DFT results

orthorhombic rubidium yttrium gold telluride RbYAuTe3 (space group Cmcm, orthorhombic) was studied in r2SCAN+rVV10, where its Im ε_inter at ħω = 3 eV equals 5.1 and its Im ε_inter at ħω = 5 eV equals 5.8.

trigonal La2ON (space group P-3m1, trigonal) was studied in r²SCAN, where its Im ε_inter at ħω = 0.5 eV equals 0.00, its Im ε_inter at ħω = 0.75 eV equals 0.15, its Im ε_inter at ħω = 1 eV equals 0.60, its Im ε_inter at ħω = 1.25 eV equals 1.7, its Im ε_inter at ħω = 1.5 eV equals 3.0 and its Im ε_inter at ħω = 2 eV equals 4.4.

rhombohedral ScPd3Au3 intermetallic (space group R-3, rhombohedral) was studied in r²SCAN, where its Im ε_inter at ħω = 0.5 eV equals 96, its Im ε_inter at ħω = 0.75 eV equals 41, its Im ε_inter at ħω = 1 eV equals 28, its Im ε_inter at ħω = 1.25 eV equals 26, its Im ε_inter at ħω = 1.5 eV equals 26 and its Im ε_inter at ħω = 2 eV equals 21.

orthorhombic La2GeSi (space group Amm2, orthorhombic) was studied in r²SCAN, where its Im ε_inter at ħω = 3 eV equals 15 and its Im ε_inter at ħω = 5 eV equals 8.8.